Simulation summary

Formula & Space group & Theory & Remark & Result \\
\hline
K8Ni2Mo3O16 & P-1 & r2SCAN+U & the magnetic order is undecided & net magnetic moment per formula unit 0.00 μB \\
MnAs$_{2}$ & Pnnm, #58 & N12-SX & other calculations of this phase find no net moment & total spin moment per formula unit 1.00 μB \\
MnFe$_{2}$Co$_{9}$ & P4/mmm, #123 & GGA-PBE & another spin order may be lower & total magnetic moment per formula unit 21.02 μB \\
Nd5Al3Ti3O18 & C2/m & HSE & 4f moments left out & magnetic moment 0.00 μB/formula unit \\
Sr$_{6}$ZrTi$_{3}$Tc$_{2}$O$_{18}$ & I4, #79 & r2SCAN+U & - & net moment per formula unit 0.00 μB \\
L12 CrPt$_{3}$ & - & GGA-PBE & - & magnetic moment per formula unit 2.70 μB \\
Gd2Te3 & Pnma & TASK & other calculations of this phase find no net moment & net magnetic moment per formula unit 14.0 μB \\
Sc$_{3}$WO$_{6}$ & Ia$\bar{3}$, #206 & r2SCAN+U & - & magnetic moment per formula unit 0.00 μB \\
Fe$_{2}$RhCoAl$_{4}$ & P4/mmm, #123 & RPBE & another spin order may be lower & net magnetic moment 1.22 μB/formula unit \\
BaLaTi2O6 & Fm-3m & r²SCAN & the magnetic order is undecided & total spin moment 0.25 μB/formula unit \\
La$_{11}$Cu$_{4}$Zn$_{9}$ & Cmmm, #65 & r²SCAN & - & total magnetic moment 0.00 μB/formula unit \\
Fe$_{2}$SnPb & P$\bar{6}$m2, #187 & GGA-PBEsol & another spin order may be lower & magnetic moment 3.82 μB per formula unit \\
Cu$_{2}$Co$_{3}$Pt & Cmmm, #65 & GGA-PBEsol & another spin order may be lower & magnetic moment 5.01 μB per formula unit \\
LaBiTh$_{2}$O$_{4}$ & P4/mmm, #123 & HSE & - & net magnetic moment 0.00 μB per formula unit \\
Bi$_{2}$Te$_{3}$ & P$\bar{3}$m1, #164 & r2SCAN+D4 & - & total spin moment 0.00 μB per formula unit \\
Ag$_{2}$In$_{2}$GeSe$_{6}$ & Cc, #9 & r²SCAN & - & magnetic moment 0.00 μB per formula unit \\
L21 Ni$_{2}$ZrAl & - & rVV10 & - & magnetic moment 0.00 μB/formula unit \\
AlSCl & Pmn2$_{1}$, #31 & r2SCAN+rVV10 & - & net magnetic moment 0.00 μB/formula unit \\
AcNiSn & I4$_{1}$md, #109 & r²SCAN & - & magnetic moment per formula unit 0.00 μB \\
Y$_{3}$AlTe & C2/m, #12 & r2SCAN+rVV10 & - & magnetic moment per formula unit 0.00 μB \\
Lu$_{2}$SnTe$_{4}$ & Fd$\bar{3}$m, #227 & r2SCAN+rVV10 & - & magnetic moment 0.00 μB/formula unit \\
LuCo$_{3}$ & R$\bar{3}$m, #166 & MS2 & in its own antiferromagnetic order & magnetic moment 0.00 μB/formula unit \\
BaSi$_{2}$O$_{5}$ & P3$_{1}$21, #152 & r²SCAN & - & total spin moment 0.00 μB per formula unit \\
Co5Ge & Amm2 & r²SCAN & another spin order may be lower & total spin moment per formula unit 8.58 μB \\